Calculated properties

crystal, space group, case, experimental value, theory, remark, result
Li2HgAlF8, Cmmm, -, -, DFT-r2SCAN, -, lithium electric field gradient (Vzz) -0.027 ×10²¹ V/m²; Li quadrupolar coupling constant CQ (absolute value) 0.026 MHz; highest pure quadrupole resonance frequency of lithium 0.014 MHz; aluminum electric field gradient (Vzz) -1.91 ×10²¹ V/m²; asymmetry parameter of the electric field gradient at Al 0.29
Sc2TaS6, R-3, -, -, r²SCAN+D4, -, shear modulus G 17 GPa; Young modulus 45 GPa
pyroxene-type BiGaO3, -, -, -, "HSE06 with spin-orbit coupling where it matters, over all directions", -, conduction-band effective mass 0.40 mₑ
ordered In0.5Al0.5S, C2/c, -, -, DFT-PBEsol, -, hole eff. mass (directional harmonic avg.) 0.503 mₑ
FeIr, I41/amd, -, -, DFT-r2SCAN, -, iron electric field gradient (Vzz) -0.90 ×10²¹ V/m²
B6NP5, Pmm2, "biaxial ε∥ = -1.5%, (001) plane", -, GFN1-xTB (tight binding), -, cell volume per atom 10.7 Å³/atom
Nb2W3Mo4, P-3m1, -, -, "r²SCAN+DMFT at 600 K with a fixed double counting, paramagnetic", -, energy gap from paramagnetic DMFT 0.0 eV; DMFT mass enhancement 1.05; γ per formula unit (DMFT) 8.9 mJ/(mol K²); max. local √⟨m_z²⟩ (DMFT) 1.71 μ_B; largest PM-state long-lived site magnetic moment along one axis calculated with DMFT 0.03 μ_B
NaLi3BaB6O12, R-3, -, -, DFT-r2SCAN, -, Bader partial charge averaged over Na sites 0.88 e; Bader partial charge averaged over Li sites 0.90 e; Bader partial charge averaged over Ba sites 1.68 e; Bader partial charge averaged over B sites 2.42 e; Bader partial charge averaged over O sites -1.65 e
NaLaSn2(P2S6)2, P1, -, -, DFT-HSE06, -, calculated bandgap 2.92 eV
Pt6Ni5Si, Cmmm, "(010)-oriented surface, slab thickness = 5.8 Å", -, DFT-PBEsol, -, density of states within about 0.2 eV of the Fermi energy 1.496 states/eV per atom; spin polarisation of the electronic states near the Fermi level -39.46 %; largest local magnetic moment (spin contribution) 0.706 μ_B
Y7Au2Te2, Imm2, "V_Te^0 defect (8-fold site), 33-atom supercell", -, r²SCAN+SOC, -, density of states within about 0.4 eV of the Fermi energy 0.885 states/eV per atom
Sr2AgSbO6, P21/c, -, -, r²SCAN + spin-orbit coupling, "The undoped crystal's own electrons and holes change the coefficient by 10 μV/K or more up to 10¹⁸ per cm³ at 900 K, and the second set's often at heavier doping and lower temperature too. Those values hang on the gap, and on giving electrons and holes the same relaxation time. r2SCAN usually makes a gap too narrow", "conductivity-to-relaxation-time ratio (undoped, most conductive direction, 900 K) 0.0047 ×10¹⁸ per Ω m s; electrical conductivity divided by relaxation time (undoped, second-best conducting axis, 900 K) 0.0011 ×10¹⁸ per Ω m s; electrical conductivity divided by relaxation time (undoped, third-best conducting axis, 900 K) 0.00038 ×10¹⁸ per Ω m s"
K2AuBi, Cmcm, (100)-oriented surface, -, r²SCAN+rVV10, -, surface ionisation energy 1.99 eV
YAgSn2S4, P2/m, -, -, r²SCAN + spin-orbit coupling, -, hole-band spin splitting 0.00 meV; k-linear spin-splitting coefficient of the valence band 0.00 eV Å; spin splitting ΔCB 0.00 meV; k-linear conduction-band spin-splitting coefficient 0.00 eV Å
MgTiRu2, P4/mmm, cell parameters taken from MgVRu2, -, DFT-PBEsol, -, resistivity ρ at 300 K 15.3 μΩ-cm
MgLi3, Pm-3m, "Al_Li defect, 1 of 24 replaced", -, DFT-r2SCAN, -, density of states within about 0.4 eV of the Fermi energy 0.389 states/eV per atom
AlIn2N2P, P3m1, -, -, DFT-PBEsol, -, density of states within about 0.2 eV of the Fermi energy 0.123 states/eV per atom
Ba2TiOF6, Cc, -, -, DFT-r2SCAN, -, mean longitudinal optical phonon energy 48 meV
Ca8AsP3I4, R-3m, C_As defect, -, DD-RSH-CAM, -, ε(+/0) − Ev 0.78 eV; donor ionization energy (+/0) 1.97 eV; acceptor ionization energy (0/-) 1.48 eV; Ec − ε(0/-) 1.27 eV
La2SnAs4, P-4m2, -, -, r²SCAN+rVV10, -, calculated band gap including spin-orbit coupling 0.00 eV
NbFe2Pt, P4/mmm, -, -, DFT-r2SCAN, -, m(Nb) -0.86 μ_B; m(Fe) 2.22 μ_B; m(Pt) -0.07 μ_B
MnB2, Pmmn, -, "MnB2 (P6/mmm): Debye temperature = 632 K (calorimetric, low-temperature specific heat)", DFT-r2SCAN, "metallic, and in good metals electrons carry most of the heat", ratio of bulk to shear moduli (K/G) 1.16; longitudinal sound velocity 9.92 km/s; transverse speed of sound 6.29 km/s; mean sound speed 6.92 km/s; T_Debye 1038 K; κ_min 3.2 W/(m K)
Zr4N3, C2/m, "(100) surface, ending in half a plane of N over 2 Zr", -, DFT-r2SCAN, -, surface formation energy 2.46 J/m²
KGaH2, Cmcm, -, -, DFT-r2SCAN, -, Ga quadrupolar coupling constant CQ (absolute value) 17.7 MHz; highest pure quadrupole resonance frequency of gallium 9.00 MHz; hydrogen electric field gradient (Vzz) 0.81 ×10²¹ V/m²; asymmetry parameter of the electric field gradient at H 0.01; H quadrupolar coupling constant CQ (absolute value) 0.056 MHz; highest pure quadrupole resonance frequency of hydrogen 0.042 MHz